[r2SCAN] Nb₂HfScC₄ (No. 160): elastic modulus c11 = 513 GPa, elastic modulus c12 = 124 GPa, elastic modulus c13 = 128 GPa, elastic modulus c33 = 480 GPa, elastic modulus c44 = 190 GPa, elastic modulus c14 = -14.0 GPa
[r2SCAN] wülfingite (ZnO₂H₂): elastic modulus c44 = 16.5 GPa, elastic modulus c55 = 26.2 GPa, elastic modulus c66 = 14.5 GPa
[r2SCAN] Rh₂La₃Ca₂ (No. 12): elastic modulus c11 = 45.0 GPa, elastic modulus c12 = 26.7 GPa, elastic modulus c13 = 17.7 GPa, elastic modulus c22 = 74.6 GPa, elastic modulus c23 = 29.0 GPa, elastic modulus c33 = 46.4 GPa
[r2SCAN+U] InCrAsO6 (P42nm): elastic modulus c11 = 288 GPa, elastic modulus c12 = 189 GPa, elastic modulus c13 = 152 GPa, elastic modulus c33 = 437 GPa, elastic modulus c44 = 53.8 GPa, elastic modulus c66 = 211 GPa
[r2SCAN+rVV10] C₁₂H₉Ag₃As₂N₂O₁₂ (No. 2): elastic modulus c11 = 35.8 GPa, elastic modulus c12 = 19.5 GPa, elastic modulus c13 = 15.8 GPa, elastic modulus c22 = 40.6 GPa, elastic modulus c23 = 27.7 GPa, elastic modulus c33 = 52.9 GPa
[r2SCAN+U] NiCa₂Te₄O₁₀Cl₂ (No. 2): elastic modulus c45 = 2.2 GPa, elastic modulus c46 = 5.7 GPa, elastic modulus c56 = 4.6 GPa
[r2SCAN] IrPd2Ga2 (Cmmm) (remark: elastically unstable): elastic modulus c44 = -69.8 GPa, elastic modulus c55 = 69.0 GPa, elastic modulus c66 = 69.1 GPa
[r2SCAN+U] V₅MgO₁₀ (No. 1): elastic modulus c24 = 2.3 GPa, elastic modulus c25 = -4.0 GPa, elastic modulus c26 = -26.1 GPa, elastic modulus c34 = -4.5 GPa, elastic modulus c35 = 6.1 GPa, elastic modulus c36 = -18.3 GPa
[r2SCAN] NaTi2(PO4)3 (R-3c): elastic modulus c11 = 235 GPa, elastic modulus c12 = 99.4 GPa, elastic modulus c13 = 73.2 GPa, elastic modulus c33 = 145 GPa, elastic modulus c44 = 60.9 GPa, elastic modulus c14 = -8.7 GPa
[r2SCAN] Pd₄Mg₈Y (No. 139): elastic modulus c11 = 139 GPa, elastic modulus c12 = 45.0 GPa, elastic modulus c13 = 33.0 GPa, elastic modulus c33 = 169 GPa, elastic modulus c44 = 21.4 GPa, elastic modulus c66 = 22.1 GPa
[r2SCAN+U] W₂BaO₆ (No. 12): elastic modulus c44 = 32.1 GPa, elastic modulus c55 = 30.8 GPa, elastic modulus c66 = 44.7 GPa, elastic modulus c15 = -15.9 GPa, elastic modulus c25 = 10.7 GPa, elastic modulus c35 = 1.4 GPa
[r2SCAN] AlIrCe (No. 62): elastic modulus c11 = 166 GPa, elastic modulus c12 = 87.8 GPa, elastic modulus c13 = 87.9 GPa, elastic modulus c22 = 171 GPa, elastic modulus c23 = 97.9 GPa, elastic modulus c33 = 176 GPa
[r2SCAN+rVV10] Bi₂Sc₄SbAs (No. 10): elastic modulus c44 = 57.0 GPa, elastic modulus c55 = 56.4 GPa, elastic modulus c66 = 43.4 GPa, elastic modulus c15 = -18.0 GPa, elastic modulus c25 = 18.2 GPa, elastic modulus c35 = 0.5 GPa
[r2SCAN+U] V₂Li₃Na₃F₁₂ (No. 167): elastic modulus c11 = 80.2 GPa, elastic modulus c12 = 31.8 GPa, elastic modulus c13 = 32.2 GPa, elastic modulus c33 = 78.7 GPa, elastic modulus c44 = 24.5 GPa, elastic modulus c14 = -1.3 GPa
[r2SCAN] In₄Rh₂LaCa (No. 38): elastic modulus c11 = 101 GPa, elastic modulus c12 = 79.5 GPa, elastic modulus c13 = 57.6 GPa, elastic modulus c22 = 118 GPa, elastic modulus c23 = 50.9 GPa, elastic modulus c33 = 110 GPa
[r2SCAN] Zn₆VMg (No. 123): elastic modulus c11 = 117 GPa, elastic modulus c12 = 85.1 GPa, elastic modulus c13 = 57.7 GPa, elastic modulus c33 = 141 GPa, elastic modulus c44 = 58.2 GPa, elastic modulus c66 = 74.9 GPa